Simulation summary

tetragonal AuAgBaSb2 in I-4m2, no. 119 by r2SCAN+rVV10 => field gradient's asymmetry (Ba) 0.00, quadrupole coupling size (Ba) 2.32 MHz, highest NQR line (Ba) 1.16 MHz, field gradient Vzz (Ag) -1.95 ×10²¹ V/m², field gradient's asymmetry (Ag) 0.00
tetragonal GaPtRuHf in I-4m2, no. 119 by r²SCAN => field gradient's asymmetry (Hf) 0.00, field gradient Vzz (Ru) 4.05 ×10²¹ V/m², field gradient's asymmetry (Ru) 0.00
Ag2CuGeSe4 in I-4 by r²SCAN => field gradient's asymmetry (Se) 0.08
hexagonal AuSc6Sb2 in P-62m, no. 189 by r²SCAN => field gradient's asymmetry (Sb) 0.00
tetragonal MnLiRbTe2 in I-4m2, no. 119 by r2SCAN+rVV10 => field gradient's asymmetry (Mn) 0.00, quadrupole coupling size (Mn) 7.76 MHz, highest NQR line (Mn) 2.33 MHz, field gradient Vzz (Te) 10.1 ×10²¹ V/m², field gradient's asymmetry (Te) 0.84
rhombohedral PtRhBa2 in R3m, no. 160 by r2SCAN+rVV10 => field gradient's asymmetry (Rh) 0.00
ReIr3 in P63/mmc by r²SCAN => field gradient's asymmetry (Re) 0.00
tetragonal AlNbPt2 in P4/mmm, no. 123 by r²SCAN => field gradient's asymmetry (Nb) 0.00, field gradient Vzz (Al) -0.07 ×10²¹ V/m², field gradient's asymmetry (Al) 0.00